{"compound": "Y7ZnS5", "space_group": "Cmcm", "method": "r²SCAN", "unit cell volume (52 atoms) [Å³]": 1181, "volume per atom [Å³]": 22.71}
{"compound": "Sr2CoO2Cl2", "space_group": "I4/mmm", "method": "r²SCAN", "unit cell volume (Z = 2) [Å³]": 248.3, "volume per atom [Å³]": 17.73}
{"compound": "Li8Si", "space_group": "I4/mmm", "method": "OFR2", "unit cell volume (Z = 2) [Å³]": 309.3}
{"compound": "Ru2IrNi", "space_group": "P3m1", "method": "PET-OMat-S (machine-learned potential)", "unit cell volume (4 atoms) [Å³]": 53.46, "volume per atom [Å³]": 13.37}
{"compound": "BeFeN2", "space_group": "I-42d", "method": "r²SCAN", "unit cell volume (16 atoms) [Å³]": 141.8}
{"compound": "rhombohedral BiAlO3", "space_group": "R3c", "method": "vdW-DF-C09", "unit cell volume (hexagonal axes) [Å³]": 329.9, "number of atoms in the cell": 30, "volume per atom [Å³]": 11.00}
{"compound": "TaNb3As4O4", "space_group": "Cm", "method": "PBE0", "unit cell volume [Å³]": 477.8, "number of formula units Z": 2}
{"compound": "BaNi2F6", "space_group": "P-31m", "method": "r2SCAN+U", "unit cell volume (Z = 1) [Å³]": 136.7}
{"compound": "La3SO3", "space_group": "R-3", "method": "SevenNet-l3i5 (machine-learned potential)", "unit cell volume (hexagonal axes) [Å³]": 914.3, "number of atoms in the cell": 42}
{"compound": "TcBeGa2", "space_group": "I4/mmm", "method": "r²SCAN", "unit cell volume [Å³]": 103.5, "number of formula units Z": 2}
{"compound": "LiNbCl3", "space_group": "P6_3/mmc", "method": "GGA-PBEsol", "unit cell volume [Å³]": 273.7, "number of formula units Z": 2}
{"compound": "Hg3SSe2", "space_group": "C2/c", "method": "PET-OMat-S (machine-learned potential)", "unit cell volume (24 atoms) [Å³]": 742.2, "volume per atom [Å³]": 30.92}